First-principles data

| formula | space group | theory | longitudinal speed of sound in a polycrystal [km/s] | transverse speed of sound in a polycrystal [km/s] | elastic Debye temperature [K] |
|---|---|---|---|---|---|
| CsKMg2SbAs | Imm2 | DFT (PBEsol) | 3.161 | 1.867 | 194.9 |
| ordered Ti0.5Hf0.5Zn2 | F-43m | MACE-MPA-0 (machine-learned potential) | 4.669 | 2.602 | 344.3 |